DFT results

Q: What does HSE06+D3 give for a two-dimensional (2D) nanosheet of As2Se3 in P-3m1 (2-layer slab)?
A: The cleavage energy Ecl is 0.25 J/m2.

Task: estimate the r²SCAN + SOC result for W2SeS3 in P-6m2 (remark: The undoped crystal's own electrons and holes change the coefficient by 10 μV/K or more up to 10¹⁸ per cm³ at 900 K, and the second set's often at heavier doping and lower temperature too. Those values hang on the gap, and on giving electrons and holes the same relaxation time. r2SCAN usually makes a gap too narrow. HSE06 gives these bands a gap of 1.14 eV).
Answer: intrinsic Seebeck coefficient at 600 K -225 μV K⁻¹ and intrinsic Seebeck coefficient at 900 K -176 μV K⁻¹

Q: What does r²SCAN+rVV10 give for Nb2S9 in P-1 (600 K)?
A: The cubic-to-harmonic force ratio in percent at classical thermal displacements is 23, the percentage of the inverse lifetime of heat-carrying phonons due to four-phonon collisions is 21 and the coherence contribution to lattice thermal conductivity in percent is 17.

Q: What does HSE give for PbLa2Se4 in I-42d?
A: The calculated minimum direct band gap is 2.53 eV and the bandgap calculated with spin–orbit coupling (SOC) is 2.13 eV.
When PbLa2Se4 (I-43d) is measured, the band gap is 1.26 eV (p-type).

Q: What does HSE give for LiNi4Sb2 in R-3m?
A: The average DOS within approximately ±0.2 eV of the Fermi level is 0.437 states/eV per atom.

Task: estimate the r²SCAN result for Mg2PSe in Cmmm.
Answer: energy separation between the two highest valence bands 0.10 eV

Q: What does HSE give for Ga2GeS in I-42d?
A: The conduction-band effective mass is 0.09 m₀.

Q: What does GGA-PBEsol give for OsSb3 in Im-3?
A: The net magnetization is 0.00 μB per atom.